NiAgCu2In2 (space group P3m1), Pd substituting for Ag, 1 in 6 by MACE-MPA-0 (machine-learned potential) => energy of substitution -0.78 eV
trigonal rubidium sodium beryllium fluoride Rb₃NaBe₂F₈ (space group P3̄m1) by r²SCAN => m*_DOS (electrons) 0.53 m0, conduction band effective density of states N_c at 300 K 9.5e+18 cm^-3, E_CB2 − E_CB1 2.32 eV, hole effective mass 15 m0, hole DOS effective mass 17 m0, 300 K effective density of valence-band states N_V 1.8e+21 cm^-3
KPuSn2Br8 (space group P2/m) by HSE06 => calculated E_g 2.73 eV
tetragonal intermetallic V₄Ni₅ (space group I4/mmm), Cu_Ni defect (next to 8 Ni and 4 V), 1/15 substitution by HSE06 => energy of substitution 0.29 eV
tetragonal palladium antimonide Pd₄Sb (space group I4/m) by r²SCAN => ρ 11.4 g cm⁻³
monoclinic hafnia, Sc_Hf–Sr_Hf pair by PBE0 (remark: the host may rearrange around Sc_Hf–Sr_Hf(-1)) => metastable transition level ε(2-/1-) measured from the VBM 2.10 eV
rhombohedral zinc gold oxide ZnAuO₂ (space group R3̄m) by r²SCAN => daylight transmittance of a 10 nm film 85 %, width of the hyperbolic region 0.00 eV, average interband dielectric loss factor ε″ over the 800–2500 nm band 4.3
monoclinic lanthanum nickel germanide La₃Ni₃Ge (space group C2/m) by r²SCAN => ρλ along the worst axis 36.1 ×10⁻¹⁶ Ω m²
CaAl2Si2-type BaMg₂As₂, V_As defect by r2SCAN+rVV10 with HSE06 band edges (remark: further charges may be stable) => zero-phonon line (ZPL) for electron capture at q = +2 1.24 eV, relaxation energy for electron capture in charge state +2 0.37 eV, mean phonon energy ħω for electron capture at q = +2 23 meV, Huang–Rhys factor (lower bound) for electron capture in the +2 charge state 15.6, classical barrier for electron capture by multiphonon emission at a center of charge +2 0.52 eV, emission peak energy for radiative electron capture in charge state +2 0.87 eV
trigonal TaSnSSe₃ (space group P3m1) by r2SCAN+D3(BJ) => lowest ω_opt(Γ) (< 0 if imaginary) -35.43 cm⁻¹
Si3N (space group P6322) by TM => calculated E_g 0.00 eV
Ti3VCN (space group Imm2) by r2SCAN+SOC => DOS within ~0.2 eV of E_F 0.494 states/eV per atom